Calculated properties

monoclinic Pd5AuC2 [C2] by r2SCAN+rVV10 → volume per atom 13.3 Å³/atom
tetragonal ZrMn2Pt9 [P4/mmm] by r2SCAN → volume per atom 15.4 Å³/atom
tetragonal YBaCuFeO5 [P4mm], +2% [001] uniaxial strain by PET-OMat-S (machine-learned potential) (remark: not the ground state) → volume per atom 13.7 Å³/atom
triclinic Zn6S2Te3Se [P1], at p = 1 GPa by r2SCAN → volume per atom 23.9 Å³/atom